Simulation summary

FeMn3B2 (Fmm2), +2% biaxial strain in the (001) plane, other dimensions held
functional: GGA-PBEsol
remark: without LO-TO splitting
highest zone-center phonon frequency: 592 cm-1

Ba2CrO4 (P21/c)
functional: r2SCAN+U
spontaneous polarisation: 0.0 μC/cm²

ZrTiN2 (Fd-3m)
functional: a learned potential, on slabs that it relaxed and DFT didn't
mean surface energy of the equilibrium shape, from slabs that a learned potential relaxed and DFT didn't: 1.82 J/m²
share of the equilibrium shape on its main form of face, from slabs that a learned potential relaxed and DFT didn't: 100 %
flatness of the equilibrium shape, from slabs that a learned potential relaxed and DFT didn't: 1
elongation of the equilibrium shape, from slabs that a learned potential relaxed and DFT didn't: 1
sphericity of the equilibrium shape, from slabs that a learned potential relaxed and DFT didn't: 0.81

C10H21Cl2N3OPt (P-1)
functional: r2SCAN+rVV10
electrons per atom (filled shells, C 2p): 2.9
band centre from the valence band top (filled shells, C 2p): -5.32 eV
electrons per atom (filled shells, O 2p): 4.7
band centre from the valence band top (filled shells, O 2p): -3.19 eV
electrons per atom (filled shells, Cl 3p): 5.5
band centre from the valence band top (filled shells, Cl 3p): -1.97 eV

BiTlF6 (Fm-3m), -2.4% uniaxial strain along [001]
functional: AM05
calculated band gap: 2.00 eV

Ca4Ir8P7 (P21/m)
functional: r²SCAN
absorption of a small sphere in water (400 to 700 nm): 16 μm²/μm³
absorption of a small sphere in water (700 to 1350 nm): 6.7 μm²/μm³

InGa3O6 (Cm), Sn on In's site
functional: HSE
remark: The perfect crystal gains by a distortion that a defect or a carrier set off in another calculation, so it is probably unstable at 0 K, and these numbers are for the undistorted form
transition level above valence band (+1/0): 3.33 eV
transition level below conduction band (+1/0): 0.02 eV

CoIr2 (Cm)
functional: r²SCAN
remark: metallic, and in good metals electrons carry most of the heat
bulk over shear modulus: 1.96
longitudinal sound speed: 5.31 km/s
transverse sound speed: 2.93 km/s
mean sound speed: 3.26 km/s
Debye temperature: 409 K
minimum lattice thermal conductivity: 1.1 W/(m K)

BaMgAg2V2O8 (P-3), +1.5% uniaxial strain along [1-100]
functional: HSE
remark: without LO-TO splitting
highest zone-center phonon frequency: 912 cm-1

RbInS2 (I4/mcm)
functional: r2SCAN+rVV10
rms displacement along one axis at 298 K (Rb): 0.138 Å
rms displacement along one axis at 298 K (In): 0.121 Å
rms displacement along one axis at 298 K (S): 0.122 Å

Na2In2GeSe6 (Cc)
functional: r2SCAN+rVV10
distance to the next valence band: 0.01 eV

AgInGa4Te8 (C2)
functional: r2SCAN+rVV10
field gradient Vzz (Ag): -0.91 ×10²¹ V/m²
field gradient's asymmetry (Ag): 0.03
field gradient Vzz (In): -1.42 ×10²¹ V/m²
field gradient's asymmetry (In): 0.95
quadrupole coupling size (In): 26.5 MHz
highest NQR line (In): 4.07 MHz

Mg2PbSiBi4 (I-4)
functional: GGA-PBEsol
formation energy: 0.14 eV/atom

GaCrMoO6 (P42nm)
functional: r2SCAN+U
nearest neighbours (Mo–O): 1.90 Å
nearest neighbours (Ga–O): 1.95 Å
nearest neighbours (Cr–O): 1.96 Å

LaMgIr2Ge2 (P-3m1)
functional: r²SCAN
colour CIELAB (L*): 76
colour CIELAB (a*): 2
colour CIELAB (b*): 3
colour CIELAB (C*): 4

RbK3Cu2As2 (Pm)
functional: r2SCAN+rVV10
electron mass (along b): 0.23 m_e
electron mass (at 2° from [10−1]): 0.69 m_e
electron mass (at 5° from [101]): 0.75 m_e

NaSrRhH6 (F-43m)
functional: r2SCAN shifted to the HSE06 gap
refractive index at long wavelengths: 1.91
electronic permittivity: 3.64
refractive index at 589 nm: 1.96
Abbe number: 27
onset of direct absorption at 1 per μm: 4.95 eV
calculated onset above band gap: 0.59 eV

1L-PtSeS/1L-PdSe2
functional: r2SCAN+rVV10 with HSE06 band edges
remark: this method failed a lab check: barrier for holes
hole barrier from the lower sheet into the upper: 0.585 eV

YbRh2Ge2 (I4/mmm)
functional: r²SCAN
electrons per atom (filled shells, Yb 5d): 1.8
band centre from the Fermi level (filled shells, Yb 5d): -4.31 eV
electrons per atom (filled shells, Yb 4f): 13.7
band centre from the Fermi level (filled shells, Yb 4f): -0.34 eV
electrons per atom (filled shells, Rh 4d): 8.4
band centre from the Fermi level (filled shells, Rh 4d): -3.10 eV

Pd4Ag3Zn2 (C2/m)
functional: r²SCAN
absorption of a small sphere in water (400 to 700 nm): 23 μm²/μm³
absorption of a small sphere in water (700 to 1350 nm): 5.7 μm²/μm³

cubic Pt(111) on orthorhombic In4Se3(010)
functional: r2SCAN+rVV10 with HSE06 band edges
remark: this method failed a lab check: a barrier's change between two metals on one substrate
electron barrier: 0.182 eV
hole barrier: 0.441 eV

MgHfZrPd (P4mm), (101) surface, ending in Pd over Mg and, on the other side, ending in Hf over Zr
functional: r²SCAN
mean surface energy: 1.81 J/m²
mean tensile surface stress averaged over directions: 1.4 N/m

Co3PdNi (Cmcm)
functional: MS-B86bl
net magnetic moment: 1.26 μB/atom

Tl2Mn3F8 (C2/m)
functional: r2SCAN+U
formation energy: -2.61 eV/atom